Computed values

## D024 ZrPd₃ (#194)
DFT (r2SCAN) results
ρ (I ∥ a) at room temperature: 16 uOhm cm
resistivity parallel to c at room temperature: 13 uOhm cm